1. sodium cadmium technetium oxide Na<sub>3</sub>Cd<sub>2</sub>TcO<sub>6</sub> [C2/m]: r²SCAN mean Bader charge (Na) 0.87 e, mean Bader charge (Cd) 1.24 e, mean Bader charge (Tc) 2.31 e, mean Bader charge (O) -1.23 e
2. Ag<sub>3</sub>VSe<sub>3</sub>S [R3m]: r2SCAN+rVV10 isochoric specific heat at 298 K 0.290 J/(g K)
3. Heusler Ru<sub>2</sub>HfSn: r²SCAN states at the Fermi level per eV per atom of its element (Ru 4d) 0.064, states at the Fermi level per eV per atom of its element (Hf 5d) 0.005, states at the Fermi level per eV per atom of its element (Sn 5s) 0.00, states at the Fermi level per eV per atom of its element (Sn 5p) 0.005
4. Sr-Pt compound Sr<sub>5</sub>Pt<sub>2</sub> [C2/c]: r²SCAN mean Bader basin volume (Sr) 27.8 Å³, mean Bader basin volume (Pt) 54.7 Å³
5. Ga2Te5 [I4/m], Ga 2p core level, reference: gallium, in space group 64: r²SCAN binding energy from the valence band top 1116.63 eV, binding energy shift 0.23 eV, initial state part of the shift -0.28 eV, screening part of the shift 0.51 eV
6. Cr2Ni9Sb [P4/mmm]: r²SCAN colour CIELAB (L*) 84, colour CIELAB (a*) -1, colour CIELAB (b*) 4, colour CIELAB (C*) 4
7. scandium gallium antimonide Sc<sub>2</sub>GaSb [Cmcm]: PBEsol volume 22.0 Å³ per atom
8. tetragonal Pd9AuTe2 [P4/mmm]: r²SCAN reflectance (450 nm) 61 %, reflectance (550 nm) 63 %, reflectance (633 nm) 68 %, reflectance (650 nm) 68 %
9. hafnium zirconium oxide Hf<sub>2</sub>Zr<sub>2</sub>O [P4/mmm]: Meep, on r2SCAN wire-grid extinction ratio at 365 nm 23.7 dB, wire-grid transmittance at 365 nm 66 %
10. calcium tantalum oxide Ca<sub>4</sub>Ta<sub>2</sub>O<sub>9</sub> [P2<sub>1</sub>/c]: r²SCAN elastic constant (C11) 248 GPa, elastic constant (C12) 91.5 GPa, elastic constant (C13) 83.4 GPa, elastic constant (C22) 240 GPa, elastic constant (C23) 92.7 GPa, elastic constant (C33) 246 GPa
11. MgAl<sub>2</sub>Te<sub>2</sub>Se<sub>2</sub> [C2]: r2SCAN+rVV10 hole mass (along a) 0.31 m_e, hole mass (along b) 6.0 m_e, hole mass (normal to the ab plane) 13 m_e
12. Ac<sub>2</sub>O<sub>2</sub>S [P-3m1]: r²SCAN electron mass (in the ab plane) 0.47 m_e, electron mass (along c) 0.51 m_e
13. potassium cerium bromide KCe<sub>2</sub>Br<sub>8</sub> [P-1]: r2SCAN+U magnetisation 0.034 T, spin polarisation at Fermi level 100 %
14. NaICl<sub>2</sub> [P6<sub>3</sub>/mmc]: HSE06 volume 33.1 Å³ per atom
15. CaSeO<sub>4</sub> [I4<sub>1</sub>/a], substitutional carbon impurity at the oxygen site, in equilibrium with the phases into which the crystal would decompose: r2SCAN with HSE06 band edges formation energy with Fermi level at valence band top (charge +1) 2.35 eV, formation energy with Fermi level at valence band top (charge 0) 6.63 eV
16. calcium palladium antimonide CaPdSb [P6<sub>3</sub>/mmc]: r²SCAN volume 24.5 Å³ per atom